Computed values

When tetragonal NbPd₉Ga₂ (space group P4/mmm) is calculated with r²SCAN, the interband ε2 (3 eV) is 18 and the interband ε2 (5 eV) is 6.4.

When NbS (space group P-6m2) is calculated with G0W0 from r²SCAN, the lifetime of electrons at 2 eV by G0W0 is 4.7 fs, the inelastic mean free path of electrons at 2 eV by G0W0 is 2.0 nm, the inelastic mean free path of electrons at 5 eV by G0W0 is 0.9 nm, the lifetime of holes at 2 eV by G0W0 is 8.2 fs and the inelastic mean free path of holes at 2 eV by G0W0 is 2.6 nm.

When triclinic KSb₂(PO₄)(SO₄)₂ (space group P-1) is calculated with r²SCAN (remark: without LO-TO splitting), the top optical phonon is 1271 cm⁻¹.

We ran r²SCAN on YMn4P2 (space group P42/mnm) and found that its density is 6.03 g/cm³, its energy above competing phases is 19 meV/atom, its cohesive energy is 4.15 eV/atom and its states at Fermi level is 0.63 per eV per atom.

We ran r²SCAN on tetragonal TiTaN (space group P4/mmm) and found that its absorption of a small sphere in water (400 to 700 nm) is 12 μm²/μm³ and its absorption of a small sphere in water (700 to 1350 nm) is 5.6 μm²/μm³.

We ran band alignment (HSE06, as a correction to r²SCAN+rVV10) on the (100) facet of rock-salt lithium iodide (against: Si) and found that its barrier for electrons from silicon by HSE06 at the most stable face is 3.17 eV, its barrier for holes from silicon by HSE06 at the most stable face is 1.00 eV and its limiting barrier from silicon by HSE06 is 1.00 eV.

When rhombohedral Ca₃Ag₂In₇ (space group R-3m) is calculated with r²SCAN, the plasma frequency is 5.24 eV, the rms Fermi velocity is 8.32 ×10⁵ m/s, the resistivity times mean free path is 15.8 ×10⁻¹⁶ Ω m², the lowest plasma frequency is 3.90 eV, the highest plasma frequency is 5.80 eV and the resistivity times mean free path along best axis is 13.4 ×10⁻¹⁶ Ω m².

When monoclinic ordered GeTe₀.₂Se₀.₈ (space group C2/m) is calculated with r²SCAN, the gap slope with pressure is -53.1 meV/GPa, the theoretical gap slope with log volume is 2.73 eV, the theoretical least direct gap slope with log volume is 2.73 eV and the hydrostatic bulk modulus is 51.3 GPa.

When a C atom occupying an O lattice site in M-LiTa₃O₈ (Wyckoff site 8f, x = 0.12, y = 0.32, z = 0.08) is calculated with r²SCAN with HSE06 band edges, the transition level above valence band (+4/+2) is 2.68 eV, the transition level below conduction band (+4/+2) is 2.26 eV, the transition level above valence band (+2/+1) is 3.06 eV and the transition level below conduction band (+2/+1) is 1.88 eV.

We ran GGA-PBEsol on orthorhombic SrO₂ (strontium peroxide) (space group Cmcm) and found that its lowest optical phonon at the zone centre (negative if imaginary) is 100.7 cm⁻¹.

We ran r²SCAN on neutral Te on the Sb site in monoclinic SbTe₅ (space group P2/m) (calculated in a cell of 48 atoms) and found that its mean outward shift of the defect site's first shell of neighbours is 0.084 Å and its largest shift of a host atom is 0.313 Å.

We ran r²SCAN on ZnCrIrO6 (space group P42nm) and found that its mean phonon frequency (Zn) is 184 cm-1, its mean phonon frequency (Cr) is 282 cm-1, its mean phonon frequency (Ir) is 205 cm-1 and its mean phonon frequency (O) is 452 cm-1.

We ran r²SCAN on monoclinic Si₁₃As₉ (space group P2/m) (temperature: 300) and found that its lattice thermal conductivity in its best direction at 300 K by the Boltzmann equation in r2SCAN is 47.60 W/(m K), its mean lattice thermal conductivity with one isotope of each element at 300 K by the Boltzmann equation in r2SCAN is 23.45 W/(m K), its share of the heat-carrying phonons' scattering that is by four-phonon collisions at 300 K by the Boltzmann equation in r2SCAN is 8.0 %, its free path beyond which half of the heat is carried at 300 K by the Boltzmann equation in r2SCAN is 209.2 nm, its lattice thermal conductivity along a at 300 K by the Boltzmann equation in r2SCAN is 11.88 W/(m K) and its lattice thermal conductivity along b at 300 K by the Boltzmann equation in r2SCAN is 47.60 W/(m K).

We ran r²SCAN on Y2Mg3Pd2 (space group C2/m) and found that its states at the Fermi level per eV per atom of its element (Y 4d) is 0.94 and its states at the Fermi level per eV per atom of its element (Pd 4d) is 0.11.

We ran HSE06 on monoclinic NaRuO₃ (space group P2₁/c) (remark: doubtful) and found that its theoretical band gap is 0.46 eV.

We ran r²SCAN on hexagonal La₃Cu₂In₃ (space group P-62m) and found that its reflectance (450 nm) is 51 %, its reflectance (550 nm) is 56 %, its reflectance (633 nm) is 61 % and its reflectance (650 nm) is 61 %.

When tetragonal Na₅NdW₄O₁₆ (space group I4₁/a) is calculated with r²SCAN, the hole mass (in the ab plane) is 15 m_e and the hole mass (along c) is 10 m_e.

When orthorhombic ordered MgIn₀.₅Al₀.₅ (space group Pmmm) is calculated with r²SCAN, the nearest neighbours (Mg–Mg) is 2.97 Å, the nearest neighbours (Mg–Al) is 3.04 Å and the nearest neighbours (In–Al) is 3.10 Å.

When melt-quenched amorphous In–Sn–Zn–O (32.2 at.% In, 4.4 at.% Sn, 3.2 at.% Zn and 60.2 at.% O) is calculated with r²SCAN+rVV10 (remark: a learned potential made the glass), the mean Born charge (In) is 3.26 e, the mean Born charge (O) is -2.15 e, the mean Born charge (Sn) is 4.00 e and the mean Born charge (Zn) is 2.19 e.

When Si on V's site in LiVO2(TeO3) (space group P212121) is calculated with r²SCAN with HSE06 band edges, the unpaired electrons (charge +1) is 0.00, the unpaired electrons (charge 0) is 1 and the unpaired electrons (charge -1) is 0.00.

We ran HSE06 on triclinic Sc₄Hf₃O₁₂ (space group P1) and found that its theoretical least direct gap is 6.05 eV, its theoretical band gap with spin-orbit coupling is 5.99 eV and its theoretical least direct gap with spin-orbit coupling is 6.04 eV.

We ran r²SCAN on HfNiGe (space group F-43m) and found that its powder d is 122 pm/V, its largest d with pump and harmonic polarised alike is 167 pm/V, its refractive index is 4.202 and its Miller ratio is 0.026 pm/V.

We ran r²SCAN on hexagonal CaRu₆As₄ (space group P-6m2) and found that its mean Bader basin volume (Ca) is 12.2 Å³, its mean Bader basin volume (Ru) is 15.8 Å³ and its mean Bader basin volume (As) is 15.4 Å³.

When orthorhombic La₂Cu₃In (space group Fmmm) is calculated with r²SCAN, the energy of formation is -0.24 eV per atom.